Simulation summary

| Formula | Symmetry | Method | Result |
|---|---|---|---|
| tetragonal Ti-V-Mn-Cu compound TiVMnCu | No. 99 | GGA-PBEsol | cell volume (4 atoms) 50.46 Å³; volume per atom 12.61 Å³ |
| orthorhombic Y<sub>2</sub>AgAuTe (yttrium silver gold telluride) | No. 38 | r²SCAN | cell volume 266.3 Å³; number of formula units Z 2 |
| monoclinic La<sub>3</sub>Pt<sub>3</sub>InGaSn | No. 6 | HSE | cell volume (Z = 1) 207.6 Å³ |
| Zr2NbC3 | Immm | r²SCAN | cell volume 148.7 Å³; number of atoms in the cell 12 |
| monoclinic Ga<sub>3</sub>AlPBiAs<sub>2</sub> | No. 6 | BEEF-vdW | cell volume 203.3 Å³; number of atoms in the cell 8; volume per atom 25.41 Å³ |
| orthorhombic Ra<sub>2</sub>Ba<sub>3</sub>Br<sub>10</sub> (radium barium bromide) | No. 38 | r2SCAN+rVV10 | cell volume (30 atoms) 1042 Å³ |
| CdSn5P4 | I4/m | GGA-PBEsol | cell volume 439.2 Å³; number of formula units Z 2; volume per atom 21.96 Å³ |
| vacancy-ordered layered perovskite Cs<sub>3</sub>Bi<sub>2</sub>Br<sub>9</sub> | - | LAK | cell volume 553.7 Å³; number of atoms in the cell 14 |